compound & symmetry & case & method & remark & result \\
\hline
defect chalcopyrite zinc gallium sulfide & I4̄ & CB electrons & HSE06 with spin–orbit coupling & - & Seebeck coefficient at 300 K (doping 1e+18 per cm³) -314 μV/K; Seebeck coefficient at 300 K (doping 1e+19 per cm³) -136 μV/K; Seebeck coefficient at 300 K (doping 1e+20 per cm³) -37 μV/K \\
tetragonal PdV₄ & I4/m & (120) surface plane & r2SCAN+rVV10 & - & surface energy 2.94 J/m² \\
SrLaFeSnO6 & Pc & - & r2SCAN+U & - & formation energy -2.69 eV per atom \\
Ti2MnSi2 & Immm & - & DFT-r2SCAN & - & interband ε2 (3 eV) 14; interband ε2 (5 eV) 9.9 \\
orthorhombic NaFeF₃ (sodium iron trifluoride) & Cmcm & (011) surface plane, terminated by F over F and F, from the bulk band edges & r2SCAN+U & - & surface electron affinity 2.72 eV \\
tetragonal MnGe₄Se₅ & I4 & - & DFT-r2SCAN & has imaginary modes & most imaginary phonon frequency -19 cm-1; highest phonon frequency 210 cm-1; highest longitudinal phonon frequency at gamma 210 cm-1 \\
monoclinic MgBiRbTe₃ & P2₁/m & - & r2SCAN+rVV10 & - & hole mass (along b) 0.32 m_e; hole mass (at 5° from a) 1.4 m_e; hole mass (at 5° from the normal to the ab plane) 14 m_e \\
monoclinic ordered HgSnAs₁.₅Sb₀.₅ & C2 & - & DFT-PBEsol & - & density 6.912 g/cm³; mean distance to the nearest neighbour 2.652 Å; lattice constant a 13.70 Å; lattice constant b 6.207 Å; lattice constant c 6.220 Å; β of the conventional cell 116.5 ° \\
PuCl4 & P2/c & - & r2SCAN+rVV10 & - & nearest neighbours (Pu–Cl) 2.47 Å \\
tetragonal NpSc₂O₆ & P4₂/mnm & - & DFT-r2SCAN & - & volume 12.8 Å³ per atom \\
monoclinic ordered LaHf₀.₂₅Zr₀.₇₅Ge & C2/m & - & DFT-r2SCAN & - & computed band gap 0.00 eV \\
triclinic MoSc₂CaO₆ & P1 & - & r2SCAN+U & - & field gradient Vzz (Ca) 2.98 ×10²¹ V/m²; field gradient's asymmetry (Ca) 0.24; quadrupole coupling size (Ca) 2.94 MHz; highest NQR line (Ca) 0.627 MHz; field gradient Vzz (Mo) -11.0 ×10²¹ V/m²; field gradient's asymmetry (Mo) 0.38 \\